Computed values

Calculations on YSeO3F (P21/m) (+1.5% [100] uniaxial strain) with G0W0+BSE yield a lowest direct exciton binding energy of 1.573 eV, a spectral position of the lowest-energy bright exciton of 5.163 eV and a BSE refractive index at 589 nm of 1.754.
With r2SCAN with HSE06 band edges, we obtain for the O vacancy (V_O) in Ge(SeO3)2 (P21/c) (4e site (0.28, 0.16, 0.98)) a (-1/-2) thermodynamic transition level above the valence band edge of 4.68 eV and a (-1/-2) thermodynamic transition level below the conduction band edge of 1.15 eV.
With r2SCAN, we obtain for Sr6ScGa(BO3)6 (R-3) (temp. 600 K) a size of cubic forces relative to harmonic forces in per cent for classical thermal motion of 19, a percentage contribution of four-phonon processes to the scattering of heat-carrying phonons of 12 and a percentage contribution of tunneling to thermal conductivity of 35.
Calculations on LaAcRh4 (F-43m) with r2SCAN yield a N_5d(E_F) of La in states/(eV·La atom) of 0.20, a N_4f(E_F) of La in states/(eV·La atom) of 0.032, a N_6d(E_F) of Ac in states/(eV·Ac atom) of 0.19, a N_5f(E_F) of Ac in states/(eV·Ac atom) of 0.053 and a N_4d(E_F) of Rh in states/(eV·Rh atom) of 0.45.
With r2SCAN, we obtain for Mg4Rh7P6 (Im-3m) a principal component of the electric field gradient at the magnesium site of 2.78 ×10²¹ V/m², an EFG asymmetry (Mg) of 0.00, an absolute value of the nuclear quadrupole coupling constant of magnesium of 13.4 MHz, a highest nuclear quadrupole resonance frequency of magnesium of 4.02 MHz, a principal component of the electric field gradient at the phosphorus site of -0.49 ×10²¹ V/m² and an EFG asymmetry (P) of 0.00.
Calculations on Cr3SBr7 (P3m1) with HSE06 yield a calculated energy band gap of 2.5 eV.
With r2SCAN, we obtain for LaVO2(IO3)4·H2O (P21) a nearest-neighbour H–O distance of 0.98 Å, a nearest-neighbour V–O distance of 1.63 Å, a nearest-neighbour I–O distance of 1.79 Å and a nearest-neighbour La–O distance of 2.43 Å.
Calculations on ZnInGaTe2Se2 (P1) with HSE06 yield a calculated energy band gap of 1.9 eV.
With r2SCAN+DMFT at 600 K with a fixed double counting, paramagnetic, we obtain for L10 iron palladium (double counting: fixed, kelvin: 600) a calculated paramagnetic-phase band gap from dynamical mean-field theory of 0.0 eV, a maximum single-axis long-lived local moment of the paramagnetic phase from DMFT of 2.71 Bohr magnetons and a largest DMFT instantaneous on-site magnetic moment (z component) of 2.88 Bohr magnetons.
With PBEsol, we obtain for K4CuP2 (R-3m) a cell volume per atom of 32 Å³ per atom.
With r2SCAN+rVV10, we obtain for C12H14I2N2O8 (P-1) an occupation n_2p per C atom of 2.9, a C 2p-band center vs. VBM (occupied states) of -4.09 eV, an occupation n_1s per H atom of 0.7, a H 1s-band center vs. VBM (occupied states) of -4.82 eV, an occupation n_2p per O atom of 4.9 and an O 2p-band center vs. VBM (occupied states) of -1.38 eV.
With AM05, we obtain for sursassite (Mn2Al3Si3O11(OH)3) an elastic stiffness coefficient c33 of 263 GPa, an elastic stiffness coefficient c44 of 56.3 GPa and an elastic stiffness coefficient c66 of 86.2 GPa.
With PBEsol, we obtain for Pd5Ag2Sb (I4/mmm) a bulk elastic modulus of 166 GPa.
With HSE06, we obtain for La3PI3 (I4132) a calculated energy band gap of 0.0 eV.
With r2SCAN, we obtain for Sc3Zr3PdTe2 (P-62m) a total DOS at the Fermi energy calculated with SOC of 0.70 per eV per atom.
Calculations on PrNdH2I4 (P-6m2) with r2SCAN+rVV10 yield a cell volume per atom of 29 Å³ per atom.
With HSE06, we obtain for a Te-on-Cd antisite defect (Te_Cd) in Cd4Te3S (Pmm2) (at (0, 0, 0), Wyckoff 1a) a (+2/+1) thermodynamic transition level above the valence band edge of 0.29 eV, a (+2/+1) thermodynamic transition level below the conduction band edge of 1.06 eV, a (+1/0) thermodynamic transition level above the valence band edge of 0.55 eV and a donor ionization energy (+1/0) of 0.80 eV.
Calculations on Zn(0001) on ZrO2(001) (tetragonal zirconia structure) with r2SCAN+rVV10 with HSE06 band edges yield an n-type barrier height of 0.86 eV.
Calculations on BaTaSe3 (P63/mmc) with r2SCAN+rVV10 yield a R(450 nm) of 29 %, a R(550 nm) of 33 %, a R(633 nm) of 35 % and a R(650 nm) of 35 %.
With r2SCAN, we obtain for In2GaAlSbP3 (P1) a mean nearest-neighbour (NN) distance of antimony for a coordination number of 4 of 2.689 Å.
With r2SCAN, we obtain for NaHF2 (sodium hydrogen difluoride) (Pnnm) (temp. 300 K) a κ_lat (a axis) of 3.7 W m-1 K-1 and a lattice thermal conductivity along [001] of 5.6 W m-1 K-1.
Calculations on CsYCdI6 (P312) with HSE06 yield a formation enthalpy of -1.4 eV per atom.
With r2SCAN, we obtain for BaMnO2Se (Cmcm) (temp. 300 K) an a-axis lattice thermal conductivity of a single 100 nm grain of 4.4 W m-1 K-1, an intragranular κ_lat along the b axis (grain size 100 nm) of 1.6 W m-1 K-1 and a c-axis lattice thermal conductivity of a single 100 nm grain of 14 W m-1 K-1.
Calculations on Mg4NiPd3 (R-3m) with r2SCAN yield a Fermi-level density of states of 0.48 per eV per atom.